{"formula": "LaAg₃Si₂", "sg": "C2/m", "xc": "r2SCAN", "occupation n_5d per La atom": 2.2, "EF-referenced center of mass of the occupied La 5d partial DOS [eV]": -2.35, "occupation n_4f per La atom": 0.2, "EF-referenced center of mass of the occupied La 4f partial DOS [eV]": -1.68, "occupation n_4d per Ag atom": 9.8, "EF-referenced center of mass of the occupied Ag 4d partial DOS [eV]": -5.16}